Calculated properties

Formula & Symmetry & Method & ΔH$_{f}$ [eV atom⁻¹] \\
\hline
Ca$_{5}$LaC$_{2}$ & P4/nmm & r²SCAN & -0.13 \\
SrMnCuAs$_{2}$ & I$\bar{4}$m2 & r²SCAN & -0.76 \\